- AuNaO8S2 (space group P2_1/c), conduction-band electrons: HSE06+SOC (remark: The electrons are so heavy that they may hop rather than move in bands, which the calculation assumes) Seebeck coefficient at 600 K and a carrier concentration of 1e+18 cm⁻³ -833 uV/K, Seebeck coefficient at 600 K and a carrier concentration of 1e+19 cm⁻³ -635 uV/K, Seebeck coefficient at 600 K and a carrier concentration of 1e+20 cm⁻³ -436 uV/K, Seebeck coefficient at 600 K and a carrier concentration of 1e+21 cm⁻³ -232 uV/K
- C2Cr2La (space group I4/mmm): r²SCAN+SOC MAE density 0.78 MJ/m³, magnetocrystalline anisotropy energy 0.16 meV per magnetic atom
- Co-Ta-Cu glass (17 at.% Ta and 10 at.% Cu, balance Co): r²SCAN (remark: a learned potential made the glass; some cells are partly ordered) volumetric mass density 11.0 g/cc
- CuGe2La2Pd (space group P-6m2), under 3 GPa: r²SCAN DOS near EF (about ±0.2 eV) 0.532 states/eV per atom
- FeMnZn4 (space group P4/mmm): GGA-PBEsol bulk elastic modulus 122 GPa
- Ta3VMoSe10 (space group R3m): r²SCAN+rVV10 D(EF) with spin-orbit interaction 0.48 per eV per atom
- AuSi2Ti (space group P4/mmm), in the TiAuAl2 lattice: HISS+SOC DOS near EF (about ±0.2 eV) 0.382 states/eV per atom, average Fermi velocity 5.912 10⁵ m/s
- CrMn3Ta2 (space group R-3m), 120° magnetic order: AM05 calculated energy band gap 0.00 eV
- As2Te2Se (space group R-3m), (0001) surface: the study of adsorption in HSE06 (starting from r²SCAN+rVV10's structures) HSE06 adsorption energy of H 1.09 eV
- F6In2MnZn (space group Fm-3m), uniaxial strain ε = -1% along [110]: r²SCAN total magnetic moment per atom 0.50 μB/atom
- K3Rh(C2O4)2Cl2·4H2O (space group C2/m): r²SCAN energy above the hull (EAH) 53 meV/atom, cohesive energy 4.44 eV/atom, crystal density 2.35 g/cc
- Mo4Si3V (space group I4/mcm): r²SCAN calculated energy band gap 0.00 eV
- Li2MgO4Zr (space group I-4m2): r²SCAN energy above the hull (EAH) 15 meV/atom, cohesive energy 5.69 eV/atom, crystal density 4.05 g/cc
- NOS2Y3 (space group C2/m), carbon dopant on an oxygen site, under the most favorable growth conditions for the defect: r²SCAN with HSE06 band edges (remark: further charges may be stable) formation energy in the +4 charge state with the Fermi level at the valence band maximum -3.81 eV, formation energy in the +3 charge state with the Fermi level at the valence band maximum -2.68 eV, formation energy in the +1 charge state with the Fermi level at the valence band maximum 1.75 eV, formation energy in the 0 charge state with the Fermi level at the valence band maximum 3.50 eV, formation energy in the -1 charge state with the Fermi level at the valence band maximum 5.36 eV, formation energy in the -2 charge state with the Fermi level at the valence band maximum 8.00 eV
- Fe4O9Ti2 (space group P-1): r²SCAN+U energy above the hull (EAH) 18 meV/atom, crystal density 4.91 g/cc
- Cl6HfKNa (space group P-31c): HSE calculated lowest direct bandgap 5.77 eV, calculated band gap with SOC 5.71 eV, calculated direct gap Eg,dir with spin-orbit coupling included 5.72 eV
- AgBr6Li2Rh (space group R3): r²SCAN calculated lowest direct bandgap 1.52 eV
- Ga2InN3 (space group Cmc2_1): HSE κph(300 K) along a from HSE06 Boltzmann transport calculations 66.96 W/m-K, lattice thermal conductivity along the b axis at 300 K from the Boltzmann transport equation with HSE06 71.28 W/m-K, lattice thermal conductivity along the c axis at 300 K (BTE, HSE06) 74.26 W/m-K, cutoff MFP giving half of the total lattice thermal conductivity at 300 K by the BTE with the HSE06 hybrid functional 443.7 nm, isotopically pure mean κL at 300 K (HSE06, BTE) 75.25 W/m-K, four-phonon scattering rate normalized to the total rate for heat-carrying phonons at 300 K (BTE at the HSE06 level) 3.3 %
- CoS8Zr4 (space group C2/m): r²SCAN C46 -8.8 GPa
- AsCCrLi2O7 (space group P2_1/m): r²SCAN+U energy above the hull (EAH) 43 meV/atom, crystal density 3.20 g/cc
- CuPd2Si4 (space group R-3m): r²SCAN V/N 15.2 Å^3/atom
- zircon-type scandium vanadate (space group I4_1/amd): r²SCAN ΔEf -3.14 eV/atom
- K2O14Te2U3 (space group P-1): r²SCAN C44 28.5 GPa, C55 24.4 GPa, C66 22.3 GPa, C14 3.3 GPa, C15 12.1 GPa, C16 -6.0 GPa
- Br6KPbV (space group P-31c): HSE max abs(m) in V atomic spheres 1.85 μ_B